DFT results

Calculations on Y3O2F5 (Pnma) with r2SCAN yield a static relative permittivity of 12.6. With PBEsol, we obtain for Sr3TiSiO7 (#107) a static relative permittivity of 144.6. Calculations on half-Heusler DyPtSb with r2SCAN yield a static relative permittivity of 19.4. Calculations on Li3CuO3 (#136) with r2SCAN yield a static relative permittivity of 13.8. With PBEsol, we obtain for corundum-type In2O3 (R-3c) (remark: doubtful) a static relative permittivity of 12.8. Calculations on Cs3RhF6 (#148) with LDA yield a static relative permittivity of 6.6. Calculations on huntite-type SmFe3(BO3)4 with r2SCAN+U and HSE06 yield a static relative permittivity of 18.2. Calculations on L-SbOF with r2SCAN and r2SCAN+rVV10 yield a static relative permittivity of 19.2. Calculations on Ca4NiO6 (#167) with r2SCAN+U yield a static relative permittivity of 15.8. Calculations on BaB2ZrS3O3 (P1) with PBEsol yield a static relative permittivity of 12.2. Calculations on Cu2InBTe3Se (#1) with PBEsol (remark: doubtful) yield a static relative permittivity of 15.1. Experiment gives LiH (Fm-3m) a static permittivity of 12.9 (298 K, lithium-7 isotope). With BLYP, we obtain for rock-salt LiH a static relative permittivity of 17.9.